DFT results

Compound; Symmetry; System; Theory; Remark; Result
Cu₃YS₃; P3̄1m, no. 162; n-type carriers; r²SCAN+SOC; -; "highest power factor over relaxation time (300 K) 17 ×10¹⁰ W/(m K² s); highest power factor over relaxation time (600 K) 42 ×10¹⁰ W/(m K² s); highest power factor over relaxation time (900 K) 62 ×10¹⁰ W/(m K² s)"
Ti₃Te₄; R3̄m, no. 166; -; OFR2; -; density of states within about 0.2 eV of the Fermi level 0.881 states/eV per atom
Sn₂Mn₂Ba; I4/mmm, no. 139; -; r²SCAN-L; doubtful: it includes the strain energy of another functional's geometry; formation energy -0.4 eV per atom
Zr₂ScN₃; Immm, no. 71; -; r2SCAN meta-GGA; -; phonon energy below which half of the resistivity at 77 K lies 23 meV